[r2SCAN+rVV10] La₃SbN in P4/mbm, No. 127, Mössbauer hyperfine parameters of 121Sb: Sb Mössbauer shift δ (w.r.t. InSb) = 1.58 mm/s, Sb quadrupole coupling constant = -1.65 mm/s, main component V_zz of the EFG tensor at Sb = 3.77 ×10²¹ V/m², electric field gradient asymmetry η at the antimony nucleus = 0.38
[PBEsol] BaTeI in Immm, No. 71 (remark: doubtful): ε(0) = 8.2
[r2SCAN] Al₄Pt₃PdSr₂ in P4̄m2, No. 115: density of states at the Fermi level = 0.47 per eV per atom
[LDA] Ga3AlSb4 in P3m1: mean atomic volume = 27.9 Å³/atom
[r2SCAN+rVV10] Ge₃SeS₂ in Pnma, No. 62, anion: S: energy change on hydrolysis to give H₂S = -0.08 eV per H₂O
[r2SCAN] La3Ag2Si4 in C2/m: mean atomic volume = 23.0 Å³/atom
[SOGGA] Pt2AgAu in P2/m, +2% biaxial strain in the (001) plane (remark: without LO-TO splitting): highest Γ-point phonon frequency = 199 1/cm
[r2SCAN+rVV10] C₁₆H₁₂Br₂F₂S₂ in P1̄, No. 2: calculated E_g = 3.16 eV
[r2SCAN] Cu₂BaGeS₃Se in P1, No. 1: lowest zone-center optical phonon frequency (negative if imaginary) = 34.97 1/cm
[SOGGA11] ScBiSe in I4/mmm: elastic stiffness c44 = 14.07 GPa, ν_VRH = 0.326, speed of sound (longitudinal, polycrystalline) = 3.727 km/s, v_t (polycrystal) = 1.894 km/s, θ_D from the mean sound velocity = 216.8 K
[r2SCAN] ABW-type AlCsSiO₄ (remark: signs depend on the cell's orientation): linear EO (Pockels) coefficient r42 = 0.40 pm/V, linear EO (Pockels) coefficient r23 = 0.39 pm/V, linear EO (Pockels) coefficient r51 = -0.39 pm/V, linear EO (Pockels) coefficient r33 = -0.37 pm/V, linear EO (Pockels) coefficient r13 = -0.21 pm/V
[HSE06] BiP₄O₁₂ in C2/c, No. 15: largest unsigned sphere-projected magnetic moment among bismuth sites = 0.15 Bohr magnetons
[r2SCAN+rVV10 with HSE06 band edges] NaBr (100)/Si (100): valence-band offset (NaBr minus Si) = -2.92 eV, conduction-band offset (NaBr minus Si) = 1.30 eV
[r2SCAN] ZnCuHf₂ in Fm3̄m, No. 225: μ_0M_s = 0.16 T, degree of spin polarisation at the Fermi energy = -73 %
[r2SCAN+rVV10] Ac₂NI₂Cl in Ibam, No. 72, at 600 K: Λ_median of heat-carrying phonons = 3.6 nm, thermal-conductivity-weighted median phonon group velocity = 1.7 km/s, median lifetime of heat-carrying phonons = 3.1 ps
[r2SCAN] Ag3GeSe2S2 in C2: C_abs/V of a small sphere in water (400–700 nm) = 7.0 μm²/μm³, C_abs/V of a small sphere in water (700–1350 nm) = 15 μm²/μm³